First-principles data

Within r2SCAN+rVV10 with HSE06 band edges, B2 HoRh(110) on a hexagonal silicon nitride (10-10) substrate (remark: this method failed a lab check: a barrier's change between two metals on one substrate; 4f levels left out) is found to have a barrier height ΦBn of 3.62 eV and a barrier height ΦBp of 2.17 eV.
titanium dibromide (TiBr2) (space group #164) was studied in r2SCAN+U+rVV10, where its single-crystal elastic constant C11 equals 50.5 GPa, its single-crystal elastic constant C12 equals 14.2 GPa, its single-crystal elastic constant C13 equals 9.6 GPa, its single-crystal elastic constant C33 equals 24.9 GPa, its single-crystal elastic constant C44 equals 6.8 GPa and its single-crystal elastic constant C14 equals -3.0 GPa.
SnGeO3 (space group #148) was studied in r²SCAN, where its Sn 5s PDOS per atom integrated over occupied states equals 1.6, its tin 5s band centre (filled states only, valence band top at zero) equals -4.27 eV, its Sn 5p PDOS per atom integrated over occupied states equals 1.1, its tin 5p band centre (filled states only, valence band top at zero) equals -3.57 eV, its Ge 4s PDOS per atom integrated over occupied states equals 0.5 and its germanium 4s band centre (filled states only, valence band top at zero) equals -9.07 eV.
GaCr2V2Se8 (space group Imm2) was studied in r²SCAN, where its site-projected magnetic moment of Cr equals 2.86 μ_B and its site-projected magnetic moment of V equals 1.70 μ_B.